{"compound": "orthorhombic Hf₅CoAs₃", "space_group": "Pnma, orthorhombic", "method": "r2SCAN", "log moment slope with log volume": 19.5, "hydrostatic bulk modulus [GPa]": 147}
{"compound": "rhombohedral CdGa₄P₄S", "space_group": "R3m, rhombohedral", "method": "r2SCAN", "largest longitudinal e [C/m²]": 0.04, "largest longitudinal d [pC/N]": 0.6, "largest shear d [pC/N]": 1.2, "size of hydrostatic d [pC/N]": 0.0, "largest longitudinal g [mV m/N]": 6.0, "largest thickness coupling k2 [%]": 0.0}
{"compound": "orthorhombic BaSrRh₂Co₂Sn₄", "space_group": "Imma, orthorhombic", "method": "PBEsol", "computed band gap [eV]": 0.00}
{"compound": "monoclinic Y₂Ta₃Ge₄", "space_group": "P2₁/c, monoclinic", "method": "r2SCAN", "mean Bader basin volume (Y) [Å³]": 15.0, "mean Bader basin volume (Ta) [Å³]": 17.3, "mean Bader basin volume (Ge) [Å³]": 21.4}